Q: What does r2SCAN give for RbRuS2O8 (C2/m)?
A: The Vzz at the Rb nucleus is -4.29 ×10²¹ V/m², the asymmetry parameter of the electric field gradient at Rb is 0.42, the absolute value of the nuclear quadrupole coupling constant of rubidium is 13.9 MHz, the maximum rubidium nuclear quadrupole resonance (NQR) frequency is 7.12 MHz, the Vzz at the Ru nucleus is -16.5 ×10²¹ V/m² and the asymmetry parameter of the electric field gradient at Ru is 0.66.